## Pr₂CoAlO₆ (P2/c, #13)
r²SCAN results
remark: 4f moments left out
magnetic moment: 0.00 μB/formula unit

## NaLi₃Se₂ (P-4m2, #115)
HSE results
magnetic moment: 0.00 μB/formula unit

## cristobalite-like GeSe2 (I-42d)
r2SCAN+rVV10 results
magnetic moment: 0.00 μB/formula unit

## MnSnAs₂ (I-42d, #122)
HSE06+D3 results
magnetic moment: 0.00 μB/formula unit

## SiBrCl (P21/m)
r2SCAN+D4 results
magnetic moment: 0.00 μB/formula unit

## VRuCoGa (P4mm, #99)
rev-vdW-DF2 results
remark: another spin order may be lower
magnetic moment: 0.85 μB/formula unit

## Co2Cr2O7 (C2/m)
r2SCAN+U results
magnetic moment: 0.00 μB/formula unit

## barium nitridoborate (Ba₃B₂N₄) (P2₁2₁2₁, #19)
r²SCAN results
magnetic moment: 0.00 μB/formula unit

## Ce₂CoRuSi₂ (P-4m2, #115)
r²SCAN results
remark: another spin order may be lower
magnetic moment: 1.94 μB/formula unit

## PH7ClF3 (P1)
r2SCAN+rVV10 results
magnetic moment: 0.00 μB/formula unit

## zircon-type dysprosium vanadate
r²SCAN results
remark: 4f moments left out
magnetic moment: 0.00 μB/formula unit

## Ir₆AgNi (P-6m2, #187)
LDA (VWN) results
magnetic moment: 0.01 μB/formula unit

## CsCrP (P2₁/m, #11)
r2SCAN+rVV10 results
magnetic moment: 0.94 μB/formula unit

## NaLiMg₂N₂ (P2₁/m, #11)
r²SCAN results
magnetic moment: 0.00 μB/formula unit

## Fe5Cd (Cmmm)
HSE results
remark: another spin order may be lower
magnetic moment: 14.72 μB/formula unit

## Fe3CoSi4 (R3)
GGA-PBEsol results
magnetic moment: 1.60 μB/formula unit

## Tl₂Np₂HfS₆ (C2/m, #12)
r2SCAN+rVV10 results
magnetic moment: 0.00 μB/formula unit

## Ho₄TeSe₃ (P6₃/mmc, #194)
r²SCAN results
remark: 4f moments left out
magnetic moment: 0.00 μB/formula unit

## In3S4 (I-43d)
r²SCAN results
magnetic moment: 0.00 μB/formula unit

## Ti₂Co₄HgSn (R-3m, #166)
r²SCAN results
magnetic moment: 0.00 μB/formula unit

## AgCo₃ (Pmmm, #47)
LDA results
remark: another spin order may be lower
magnetic moment: 5.13 μB/formula unit

## Ti₂GeSi (P2₁/m, #11)
r²SCAN results
magnetic moment: 0.00 μB/formula unit

## alpha-lead tetragermanate
r²SCAN results
magnetic moment: 0.00 μB/formula unit

## BaCu4O4 (P4/nbm)
r²SCAN results
magnetic moment: 2.00 μB/formula unit